crystal  space group  case  theory  result
Al2CaP2  P6_3/mmc, #194  -  a thermal average over PBEsol's bands (fitted to HSE06's)  electron conductivity mass m*c from the HSE06 band structure 0.372 m_0; hole conductivity effective mass (HSE06 bands) 0.269 m_0
BaCs2Br4  I-42d, #122  -  a thermal average over PBEsol's bands (fitted to HSE06's)  electron conductivity mass m*c from the HSE06 band structure 0.354 m_0
Hf2CO2  P-3m1, #164  carriers: both  a thermal average over PBEsol's bands (fitted to HSE06's)  electron conductivity mass m*c from the HSE06 band structure 0.362 m_0